First-principles data

KMgAsTe3 in P21/m by r2SCAN+rVV10 -> potassium electric field gradient (V_zz) -0.70 ×10²¹ V/m², quadrupole asymmetry parameter for potassium 0.73, abs(C_Q) for K 1.03 MHz, highest K NQR frequency 0.558 MHz, magnesium electric field gradient (V_zz) -0.43 ×10²¹ V/m², quadrupole asymmetry parameter for magnesium 0.90
Co2MnSn in Fm-3m by r2SCAN+DMFT at 600 K with a fixed double counting -> percentage of magnetic-ion-derived states at the poorer edge of the DMFT gap E_g, reported as 0 if E_g is zero or set by a wide band 0.00 %, average long-lived magnetic moment of the Mn atoms from DMFT 3.53 μB
Y3Au2Zn in #123 by MN15-L -> calculated VBM–CBM gap 0.00 eV
GeTe2 (germanium ditelluride) in #72 by r2SCAN+rVV10 -> enthalpy of formation 0.01 eV per atom
AuInSn in #12 by GGA-PBEsol -> a 7.677 angstrom, b-axis length 4.407 angstrom, unit-cell edge length c 8.923 angstrom, ρ 9.877 g/cc, average nearest-neighbor distance 2.783 angstrom, angle between the a and c axes of the conventional cell 106.5 °
CaLa11 in #191 by r²SCAN -> Pugh ratio (K/G) 1.59, longitudinal sound velocity v_L 2.77 km/s, transverse wave speed c_T 1.62 km/s, mean acoustic wave velocity 1.80 km/s, Debye characteristic temperature 159 K, lower limit of lattice thermal conductivity 0.30 W/mK
Fm-3m TbAs(100) on R-3m Bi2Se3(0001) by r2SCAN+rVV10 (remark: this method failed a lab check: work of separation) -> work of interfacial separation 0.47 J/m2
Rb2U2HfTe6 in #12 by r2SCAN+rVV10 -> abs(C_Q) for Hf 399 MHz, highest Hf NQR frequency 84.6 MHz
(11-20) Ru2CoCu surface in #187, 3.9-Å-thick slab by GGA-PBEsol -> density of electronic states g(E) within roughly 0.2 eV on either side of the Fermi level 1.114 states/eV per atom, spin polarization P close to the Fermi level -14.29 %, largest on-site spin moment 1.727 μB
Sn3Bi in #71 by r2SCAN+rVV10 -> first-neighbor distance r(Sn–Sn) 3.02 angstrom, Sn–Bi nearest-neighbor distance 3.15 angstrom
IrGa2 in Immm, on the lattice of IrAl2 by DFT-LDA -> density of electronic states g(E) within roughly 0.2 eV on either side of the Fermi level 0.229 states/eV per atom, Fermi velocity averaged over the Fermi surface 7.065 10⁵ m/s
LiRhSi2 in #11 by GGA-PBEsol -> wavenumber of the lowest-lying optical phonon at the Brillouin zone centre (negative if imaginary) 72.13 1/cm
BaSrTaN3 in #15 by r²SCAN (remark: has imaginary modes; without LO-TO splitting) -> highest phonon wavenumber at q = 0 (without LO–TO splitting) 774 1/cm
Ga2Al2Te3Se3 in #8 by vdW-DF-C09 -> V/N 26.0 Å³ per atom
Cs3Ca2NpS6 in #12 by HSE -> calculated direct band gap 2.08 eV
Al7BN8 in Cm, As on Al's site, site 4b at 0.34 0.24 0.17 by r2SCAN with HSE06 band edges (remark: further charges may be stable) -> zero-phonon line for hole capture in charge state 0 2.89 eV, Franck–Condon shift for hole capture at charge 0 0.97 eV, average vibrational quantum for hole capture by a center of charge 0 76 meV, S (Huang–Rhys, lower bound) for h⁺ capture at q = 0 12.9, classical energy barrier for hole capture by multiphonon emission at charge 0 0.95 eV, peak emission energy E_em for hole capture at charge 0 (if radiative) 1.92 eV